First-principles data

[r2SCAN+rVV10] Cs₂NpBr₈ (space group #12): magnetic moment = 3.00 μB/formula unit
[r2SCAN+U+rVV10] Cs₂VIBr₅ (space group #107): total magnetic moment = 1.00 μB/formula unit
[r2SCAN meta-GGA] Ti4Tc4Si7 (space group I4/mmm): net magnetic moment per formula unit = 0.00 μB
[r2SCAN meta-GGA] In₂Ti₆N₇ (space group #194): total magnetic moment = 0.00 μB per formula unit
[r2SCAN meta-GGA] BaSrY2Al2Ti2O12 (space group Cm): net moment = 0.00 μB/formula unit
[r2SCAN meta-GGA] Mn5PdPt4 (space group P4/m): magnetic moment = 0.00 μB per formula unit
[r2SCAN meta-GGA] Si₃O₅F₂ (space group #40): total spin moment = 0.00 μB/formula unit
[DFT-LDA] D019 Fe3Ge (space group P63/mmc): total magnetic moment = 4.65 μB per formula unit
[r2SCAN+rVV10] TiOSe (space group #59): magnetic moment per formula unit = 0.00 μB
[r2SCAN meta-GGA] Mn₂FeN₃ (space group #194): total magnetic moment = 0.00 μB per formula unit
[HSEsol] GdCu2 (space group Imma) (remark: other calculations of this phase find no net moment): net magnetic moment per formula unit = 7.44 μB
[r2SCAN+U] K₂MnPdF₆ (space group #139): net moment = 0.00 μB/formula unit
[r2SCAN+rVV10] Hg3VS2F6 (space group C2/m) (remark: the magnetic order is undecided): net moment = 1.00 μB per formula unit
[DFT-LDA] Co₂Pt₃PdNi₂ (space group #25) (remark: another spin order may be lower): net moment per formula unit = 6.68 μB
[DFT (PBEsol)] Ti₅H₄S₂ (space group #139): net moment = 0.00 μB per formula unit
[r2SCAN meta-GGA] PtV2O6 (space group Cmmm): net magnetic moment = 0.00 μB/formula unit